DFT results

YbCd [Pm-3m] was studied in DFT-r2SCAN, where its ytterbium 5d density of states at the Fermi energy per eV per ytterbium atom equals 0.71, its ytterbium 4f density of states at the Fermi energy per eV per ytterbium atom equals 0.99 and its cadmium 4d density of states at the Fermi energy per eV per cadmium atom equals 0.008.
Ta2Mo3 [P4/mmm, tetragonal] was studied in DFT-r2SCAN, where its tantalum 5d density of states at the Fermi energy per eV per tantalum atom equals 0.30 and its molybdenum 4d density of states at the Fermi energy per eV per molybdenum atom equals 0.43.
Within DFT-r2SCAN, Hf2Pd3Cu3 [R32, rhombohedral] is found to have a hafnium 5d density of states at the Fermi energy per eV per hafnium atom of 0.87, a palladium 4d density of states at the Fermi energy per eV per palladium atom of 0.20 and a copper 3d density of states at the Fermi energy per eV per copper atom of 0.093.
Ba2PtSbN [P4/mmm, tetragonal] was studied in r2SCAN+rVV10, where its barium 5d density of states at the Fermi energy per eV per barium atom equals 0.12, its platinum 5d density of states at the Fermi energy per eV per platinum atom equals 0.30, its antimony 5s density of states at the Fermi energy per eV per antimony atom equals 0.010, its antimony 5p density of states at the Fermi energy per eV per antimony atom equals 0.34 and its nitrogen 2p density of states at the Fermi energy per eV per nitrogen atom equals 0.31.